Q: What does GGA-PBEsol give for NaSi3Ge3 (Cmc21)?
A: The mean nearest-neighbour (NN) distance of germanium for a coordination number of 4 is 2.441 Å.